First-principles data

r²SCAN+rVV10 and r²SCAN gives SrSiAs₂ (I-42d) a highest electromechanical coupling k² in the thickness-shear mode of 26.6 %, a maximum effective transverse piezoelectric stress constant of a clamped thin film of 2.11 C m⁻² and a largest energy harvesting figure of merit e31,f²/ε of 24.4 GPa. DFT (r2SCAN) predicts that lutetium scandium oxide (P6₃cm) has a highest electromechanical coupling k² in the thickness-shear mode of 0.3 %, a maximum effective transverse piezoelectric stress constant of a clamped thin film of 0.20 C m⁻² and a largest energy harvesting figure of merit e31,f²/ε of 0.3 GPa.